tetragonal Y2SiSe [P4/mmm, #123] was studied in PET-OMAD-S (machine-learned potential), where its unit-cell volume (4 atoms) equals 94.19 Å³.